ScMgPtCu in #216 | r2SCAN meta-GGA | intraband plasma frequency: 6.31 eV | root-mean-square Fermi velocity: 6.89 ×10⁵ m/s | λ × ρ_0: 8.78 ×10⁻¹⁶ Ω m²
Mg3ZrAg4 in #123 | r2SCAN meta-GGA | intraband plasma frequency: 6.14 eV | root-mean-square Fermi velocity: 8.36 ×10⁵ m/s | λ × ρ_0: 11.3 ×10⁻¹⁶ Ω m² | minimum plasma frequency: 5.22 eV | largest principal plasma frequency: 6.56 eV | ρ × λ (best axis): 9.84 ×10⁻¹⁶ Ω m²
Ag4SbTe in #123 | r2SCAN meta-GGA | intraband plasma frequency: 3.61 eV | root-mean-square Fermi velocity: 7.69 ×10⁵ m/s | λ × ρ_0: 30.1 ×10⁻¹⁶ Ω m² | minimum plasma frequency: 2.55 eV | largest principal plasma frequency: 4.04 eV | ρ × λ (best axis): 24.8 ×10⁻¹⁶ Ω m²
Zr3Ir2Zn in #51 | r2SCAN meta-GGA | intraband plasma frequency: 2.95 eV | root-mean-square Fermi velocity: 4.00 ×10⁵ m/s | λ × ρ_0: 24.5 ×10⁻¹⁶ Ω m² | minimum plasma frequency: 2.45 eV | largest principal plasma frequency: 3.53 eV | ρ × λ (best axis): 18.6 ×10⁻¹⁶ Ω m²
Sr3Pd2Au in #65 | r2SCAN meta-GGA | intraband plasma frequency: 4.36 eV | root-mean-square Fermi velocity: 7.28 ×10⁵ m/s | λ × ρ_0: 20.5 ×10⁻¹⁶ Ω m² | minimum plasma frequency: 4.16 eV | largest principal plasma frequency: 4.46 eV | ρ × λ (best axis): 17.8 ×10⁻¹⁶ Ω m²
BiCoPtO6 in P-31c | r2SCAN+U | intraband plasma frequency: 1.42 eV | root-mean-square Fermi velocity: 1.58 ×10⁵ m/s | λ × ρ_0: 53.3 ×10⁻¹⁶ Ω m² | minimum plasma frequency: 1.30 eV | largest principal plasma frequency: 1.63 eV | ρ × λ (best axis): 39.9 ×10⁻¹⁶ Ω m²
Mg2NbPd8 in C2/m | r2SCAN meta-GGA | intraband plasma frequency: 3.05 eV | root-mean-square Fermi velocity: 3.09 ×10⁵ m/s | λ × ρ_0: 19.3 ×10⁻¹⁶ Ω m² | minimum plasma frequency: 2.53 eV | largest principal plasma frequency: 3.52 eV | ρ × λ (best axis): 15.3 ×10⁻¹⁶ Ω m²
Ba2Rh2Sn2N in #12 | r2SCAN meta-GGA | intraband plasma frequency: 3.78 eV | root-mean-square Fermi velocity: 4.99 ×10⁵ m/s | λ × ρ_0: 18.5 ×10⁻¹⁶ Ω m² | minimum plasma frequency: 2.25 eV | largest principal plasma frequency: 4.38 eV | ρ × λ (best axis): 14.1 ×10⁻¹⁶ Ω m²
NiRh6Pt5 in Immm | r2SCAN meta-GGA | intraband plasma frequency: 5.88 eV | root-mean-square Fermi velocity: 3.72 ×10⁵ m/s | λ × ρ_0: 5.94 ×10⁻¹⁶ Ω m² | minimum plasma frequency: 5.79 eV | largest principal plasma frequency: 5.97 eV | ρ × λ (best axis): 5.66 ×10⁻¹⁶ Ω m²
RhPd7Cu4 in P-1 | r2SCAN meta-GGA | intraband plasma frequency: 4.14 eV | root-mean-square Fermi velocity: 3.14 ×10⁵ m/s | λ × ρ_0: 11.0 ×10⁻¹⁶ Ω m² | minimum plasma frequency: 3.50 eV | largest principal plasma frequency: 4.76 eV | ρ × λ (best axis): 8.59 ×10⁻¹⁶ Ω m²
Mg6Cu16Si7-type Zr6Ni16Ge7 | r2SCAN meta-GGA | intraband plasma frequency: 1.99 eV | root-mean-square Fermi velocity: 1.90 ×10⁵ m/s | λ × ρ_0: 26.3 ×10⁻¹⁶ Ω m²
La3Zn2Ge2 in #71 | r2SCAN meta-GGA | intraband plasma frequency: 1.92 eV | root-mean-square Fermi velocity: 2.99 ×10⁵ m/s | λ × ρ_0: 45.1 ×10⁻¹⁶ Ω m² | minimum plasma frequency: 0.81 eV | largest principal plasma frequency: 2.91 eV | ρ × λ (best axis): 20.5 ×10⁻¹⁶ Ω m²
Mg3Au2Sn in #123 | r2SCAN meta-GGA | intraband plasma frequency: 8.28 eV | root-mean-square Fermi velocity: 13.2 ×10⁵ m/s | λ × ρ_0: 9.85 ×10⁻¹⁶ Ω m² | minimum plasma frequency: 7.18 eV | largest principal plasma frequency: 8.78 eV | ρ × λ (best axis): 8.96 ×10⁻¹⁶ Ω m²
Sc6CoAl2 in #189 | r2SCAN meta-GGA | intraband plasma frequency: 2.57 eV | root-mean-square Fermi velocity: 3.12 ×10⁵ m/s | λ × ρ_0: 25.8 ×10⁻¹⁶ Ω m² | minimum plasma frequency: 1.59 eV | largest principal plasma frequency: 3.84 eV | ρ × λ (best axis): 12.5 ×10⁻¹⁶ Ω m²
Tb2PtAl6Si4 in R-3m | r2SCAN meta-GGA | intraband plasma frequency: 3.95 eV | root-mean-square Fermi velocity: 7.33 ×10⁵ m/s | λ × ρ_0: 24.3 ×10⁻¹⁶ Ω m² | minimum plasma frequency: 1.93 eV | largest principal plasma frequency: 4.64 eV | ρ × λ (best axis): 17.8 ×10⁻¹⁶ Ω m²
Sr2Rh2Sn in #15 | r2SCAN meta-GGA | intraband plasma frequency: 2.46 eV | root-mean-square Fermi velocity: 3.48 ×10⁵ m/s | λ × ρ_0: 30.7 ×10⁻¹⁶ Ω m² | minimum plasma frequency: 1.70 eV | largest principal plasma frequency: 3.36 eV | ρ × λ (best axis): 16.8 ×10⁻¹⁶ Ω m²
Y3Fe2Ge4 in #12 | r2SCAN meta-GGA | intraband plasma frequency: 1.60 eV | root-mean-square Fermi velocity: 2.03 ×10⁵ m/s | λ × ρ_0: 43.1 ×10⁻¹⁶ Ω m² | minimum plasma frequency: 1.27 eV | largest principal plasma frequency: 1.88 eV | ρ × λ (best axis): 32.6 ×10⁻¹⁶ Ω m²
ZnMnInS4 in #74 | r2SCAN meta-GGA | intraband plasma frequency: 1.60 eV | root-mean-square Fermi velocity: 3.60 ×10⁵ m/s | λ × ρ_0: 71.6 ×10⁻¹⁶ Ω m² | minimum plasma frequency: 1.38 eV | largest principal plasma frequency: 1.87 eV | ρ × λ (best axis): 56.3 ×10⁻¹⁶ Ω m²
Rh4InBi12 in #204 | r2SCAN+rVV10 | intraband plasma frequency: 2.61 eV | root-mean-square Fermi velocity: 4.60 ×10⁵ m/s | λ × ρ_0: 34.8 ×10⁻¹⁶ Ω m²
HfTa5 in #65 | r2SCAN meta-GGA | intraband plasma frequency: 6.33 eV | root-mean-square Fermi velocity: 4.40 ×10⁵ m/s | λ × ρ_0: 5.83 ×10⁻¹⁶ Ω m² | minimum plasma frequency: 5.19 eV | largest principal plasma frequency: 6.90 eV | ρ × λ (best axis): 5.06 ×10⁻¹⁶ Ω m²
Hf2Au6Zn in #12 | r2SCAN meta-GGA | intraband plasma frequency: 4.00 eV | root-mean-square Fermi velocity: 5.92 ×10⁵ m/s | λ × ρ_0: 20.6 ×10⁻¹⁶ Ω m² | minimum plasma frequency: 3.19 eV | largest principal plasma frequency: 4.67 eV | ρ × λ (best axis): 15.9 ×10⁻¹⁶ Ω m²
monoclinic NiCo2Se4 | r2SCAN meta-GGA | intraband plasma frequency: 1.51 eV | root-mean-square Fermi velocity: 2.07 ×10⁵ m/s | λ × ρ_0: 49.8 ×10⁻¹⁶ Ω m² | minimum plasma frequency: 1.18 eV | largest principal plasma frequency: 1.87 eV | ρ × λ (best axis): 38.0 ×10⁻¹⁶ Ω m²
LaMg9Pt2 in I41/amd | r2SCAN meta-GGA | intraband plasma frequency: 2.83 eV | root-mean-square Fermi velocity: 3.35 ×10⁵ m/s | λ × ρ_0: 23.3 ×10⁻¹⁶ Ω m² | minimum plasma frequency: 2.49 eV | largest principal plasma frequency: 2.98 eV | ρ × λ (best axis): 21.4 ×10⁻¹⁶ Ω m²
Sc2TiPd3 in #65 | r2SCAN meta-GGA | intraband plasma frequency: 4.47 eV | root-mean-square Fermi velocity: 4.38 ×10⁵ m/s | λ × ρ_0: 11.8 ×10⁻¹⁶ Ω m² | minimum plasma frequency: 3.18 eV | largest principal plasma frequency: 5.52 eV | ρ × λ (best axis): 8.77 ×10⁻¹⁶ Ω m²
Ba3Ta2O7 in #139 | r2SCAN meta-GGA | intraband plasma frequency: 3.39 eV | root-mean-square Fermi velocity: 5.45 ×10⁵ m/s | λ × ρ_0: 24.1 ×10⁻¹⁶ Ω m² | minimum plasma frequency: 1.30 eV | largest principal plasma frequency: 4.05 eV | ρ × λ (best axis): 17.0 ×10⁻¹⁶ Ω m²
Mg5AgGa4 in #123 | r2SCAN meta-GGA | intraband plasma frequency: 8.56 eV | root-mean-square Fermi velocity: 13.1 ×10⁵ m/s | λ × ρ_0: 9.25 ×10⁻¹⁶ Ω m² | minimum plasma frequency: 7.76 eV | largest principal plasma frequency: 8.93 eV | ρ × λ (best axis): 8.65 ×10⁻¹⁶ Ω m²
PdAg2Zn6 in #189 | r2SCAN meta-GGA | intraband plasma frequency: 7.47 eV | root-mean-square Fermi velocity: 10.0 ×10⁵ m/s | λ × ρ_0: 9.88 ×10⁻¹⁶ Ω m² | minimum plasma frequency: 6.48 eV | largest principal plasma frequency: 7.93 eV | ρ × λ (best axis): 9.66 ×10⁻¹⁶ Ω m²
SrPd2SnSb in #129 | r2SCAN meta-GGA | intraband plasma frequency: 5.07 eV | root-mean-square Fermi velocity: 6.91 ×10⁵ m/s | λ × ρ_0: 13.7 ×10⁻¹⁶ Ω m² | minimum plasma frequency: 4.54 eV | largest principal plasma frequency: 5.31 eV | ρ × λ (best axis): 12.5 ×10⁻¹⁶ Ω m²
Sc8Ru2Ga in #44 | r2SCAN meta-GGA | intraband plasma frequency: 1.64 eV | root-mean-square Fermi velocity: 1.74 ×10⁵ m/s | λ × ρ_0: 34.0 ×10⁻¹⁶ Ω m² | minimum plasma frequency: 1.03 eV | largest principal plasma frequency: 1.89 eV | ρ × λ (best axis): 25.1 ×10⁻¹⁶ Ω m²
Hf2Ta4Ge3C3 in #15 | r2SCAN meta-GGA | intraband plasma frequency: 4.06 eV | root-mean-square Fermi velocity: 4.42 ×10⁵ m/s | λ × ρ_0: 15.3 ×10⁻¹⁶ Ω m² | minimum plasma frequency: 2.76 eV | largest principal plasma frequency: 4.64 eV | ρ × λ (best axis): 12.0 ×10⁻¹⁶ Ω m²
La2Pd2Al in C2/c | r2SCAN meta-GGA | intraband plasma frequency: 2.72 eV | root-mean-square Fermi velocity: 3.14 ×10⁵ m/s | λ × ρ_0: 22.2 ×10⁻¹⁶ Ω m² | minimum plasma frequency: 2.58 eV | largest principal plasma frequency: 2.87 eV | ρ × λ (best axis): 19.5 ×10⁻¹⁶ Ω m²
SrAuSn in #12 | r2SCAN meta-GGA | intraband plasma frequency: 3.85 eV | root-mean-square Fermi velocity: 6.27 ×10⁵ m/s | λ × ρ_0: 22.3 ×10⁻¹⁶ Ω m² | minimum plasma frequency: 3.05 eV | largest principal plasma frequency: 4.34 eV | ρ × λ (best axis): 17.3 ×10⁻¹⁶ Ω m²